orthorhombic HfTiGe$_2$Si$_2$ (F222, #22)
functional: MACE-MPA-0 (machine-learned potential)
E$_f$: -0.44 eV atom⁻¹

monoclinic Al(CO$_3$)(OH)·H$_2$O (Cc, #9)
functional: hybrid DFT (HSE06)
E$_f$: -1.66 eV atom⁻¹

YPt3H (P63/mmc)
functional: DFT-PBEsol
E$_f$: -0.82 eV atom⁻¹

cubic TiRu$_3$C (Pm$\bar{3}$m, #221)
functional: DFT (r2SCAN)
E$_f$: -0.25 eV atom⁻¹

trigonal ScAg$_3$Hg$_2$O$_2$ (P$\bar{3}$m1, #164)
functional: DFT (r2SCAN)
E$_f$: -1.21 eV atom⁻¹

tetragonal SrPb$_2$Sn (P4/mmm, #123)
functional: DFT (r2SCAN)
E$_f$: -0.42 eV atom⁻¹

cubic BaZn (Pm$\bar{3}$m, #221)
functional: r²SCAN+rVV10
E$_f$: -0.15 eV atom⁻¹

hexagonal TaVMoP$_3$ (P$\bar{6}$, #174)
functional: DFT-PBEsol
E$_f$: -0.90 eV atom⁻¹